Simulation summary

1. HgS₂O₆F₂ [No. 147]: r2SCAN+rVV10 ΔE_f -1.4 eV atom⁻¹
2. YSc₅Au₆ [No. 71]: r2SCAN zz component of the Y electric-field-gradient tensor in its principal axis system -1.38 ×10²¹ V/m², asymmetry parameter η of the Y EFG tensor 0.03
3. CdSnF₆ [No. 148], O_F center, Δμ at the growth limit of lowest defect ΔH_f: r2SCAN with HSE06 band edges formation energy (charge +1, Fermi level at VBM) 0.45 eV, formation energy (charge 0, Fermi level at VBM) 2.19 eV, formation energy (charge -1, Fermi level at VBM) 6.22 eV
4. neodymium orthoborate (NdBO₃) [No. 62]: r2SCAN B–O nearest-neighbor distance 1.37 Å, Nd–O nearest-neighbor distance 2.40 Å